First-principles data

Formula; Space group; Functional; Result
La₄Te₃S; R3̄m; r2SCAN+rVV10; "transport spin polarisation Pt (negative for minority spin) 0.00 %; √⟨v_F²⟩ 4.10 10⁵ m/s; smallest principal plasma frequency 2.41 eV; resistivity × mean free path (ρλ) 27.5 10⁻¹⁶ Ω m²; resistivity–mean free path product along the most favorable axis 25.1 10⁻¹⁶ Ω m²; ρλ figure of merit along the least favorable axis 34.1 10⁻¹⁶ Ω m²"
Ti₄N; C2/m; r²SCAN; "transport spin polarisation Pt (negative for minority spin) 0.00 %; smallest principal plasma frequency 2.07 eV; maximum plasma frequency over all directions 3.04 eV; resistivity × mean free path (ρλ) 21.7 10⁻¹⁶ Ω m²; resistivity–mean free path product along the most favorable axis 15.3 10⁻¹⁶ Ω m²; ρλ figure of merit along the least favorable axis 31.7 10⁻¹⁶ Ω m²"